DFT results

IrRu<sub>5</sub>MoW (space group No. 38) | MS2 | conventional cell volume (16 atoms) 221.0 Å³
CrNb<sub>2</sub>Si<sub>2</sub> (space group No. 127) | DFT (r2SCAN) | volume of the unit cell (10 atoms) 150.9 Å³
GeSi<sub>3</sub> (space group No. 59) | GFN1-xTB (tight binding) | volume of the conventional unit cell 180.8 Å³ | number of formula units Z 2
Ge2BiGaTe5 (space group P3m1) | DFT-LDA | conventional cell volume 247.6 Å³ | number of formula units Z 1 | volume per atom 27.52 Å³
Cu<sub>2</sub>Ag<sub>4</sub>AsPSe<sub>8</sub> (space group No. 5) | PET-OMat-S+D3(BJ) (machine-learned potential) | volume of the conventional unit cell 746.6 Å³ | number of formula units Z 2 | volume per atom 23.33 Å³
C18H12Cl3OP (space group P-1) | r2SCAN+rVV10 | volume of the conventional unit cell (70 atoms) 798.0 Å³
AlScLa<sub>2</sub>O<sub>6</sub> (space group No. 148) | DFT (PBEsol) | volume of the unit cell (hexagonal axes) 357.1 Å³ | number of formula units Z 3
Zr<sub>3</sub>Sc (space group No. 187) | DFT (r2SCAN) | volume of the conventional unit cell 94.84 Å³ | number of formula units Z 1
ZnRuCa<sub>2</sub>O<sub>6</sub> (space group No. 87) | MACE-MPA-0 (machine-learned potential) | conventional cell volume 239.8 Å³ | number of atoms in the cell 20
Nb<sub>2</sub>MgCaB<sub>8</sub> (space group No. 71) | DFT (PBEsol) | unit cell volume (24 atoms) 236.2 Å³
SnSi<sub>4</sub>C<sub>5</sub> (space group No. 119) | DFT (PBEsol) | volume of the conventional unit cell 226.4 Å³ | number of formula units Z 2 | volume per atom 11.32 Å³
Na<sub>2</sub>KSb (space group No. 160) | PET-MAD-S 1.6 (machine-learned potential) | unit cell volume (hexagonal axes, 12 atoms) 452.7 Å³
Sc<sub>4</sub>AsTe<sub>4</sub> (space group No. 87) | PET-OMAD-S (machine-learned potential) | cell volume (Z = 2) 461.9 Å³
MoS<sub>2</sub> (space group No. 166) | PBE+D3(BJ) | unit cell volume (hexagonal axes, 9 atoms) 151.6 Å³
CdScLaMg (space group No. 216) | PET-OMat-S (machine-learned potential) | volume of the unit cell 429.7 Å³ | number of formula units Z 4
BeCd<sub>3</sub>S<sub>2</sub>Se<sub>2</sub> (space group No. 35) | DFT (PBEsol) | unit cell volume 371.8 Å³ | number of atoms in the cell 16
PbGePAs (space group No. 8) | revPBE+D3(BJ) (remark: doubtful) | conventional cell volume (8 atoms) 166.2 Å³
Co<sub>2</sub>BiO<sub>6</sub> (space group No. 162) | DFT (r2SCAN) | unit-cell volume (9 atoms) 94.50 Å³
Li11TiSb5 (space group Cm) | DFT (r2SCAN) | cell volume V 693.6 Å³ | number of atoms in the cell 34 | volume per atom 20.40 Å³
InB2N2P (space group P3m1) | DFT (r2SCAN) | volume of the unit cell (Z = 1) 66.71 Å³
Sn<sub>2</sub>In<sub>4</sub>Ag<sub>2</sub>Au<sub>3</sub>Cu (space group No. 42) | hybrid DFT (HSE06) | cell volume V (48 atoms) 1084 Å³ | volume per atom 22.58 Å³
SnMgN<sub>2</sub> (space group No. 187) | SevenNet-0 (machine-learned potential) | unit-cell volume 53.99 Å³ | number of formula units Z 1
Cd<sub>2</sub>Si (space group No. 225) | DFT (r2SCAN) | unit cell volume 264.8 Å³ | number of atoms in the cell 12 | volume per atom 22.07 Å³
Al<sub>2</sub>B<sub>24</sub>C (space group No. 34) | DFT (r2SCAN) | unit cell volume 402.3 Å³ | number of atoms in the cell 54